DFT results

La4Al3PtGe4 (space group C2, monoclinic)
functional: PET-OMAD-S (machine-learned potential)
unit cell volume: 548.6 Å³
number of atoms in the cell: 24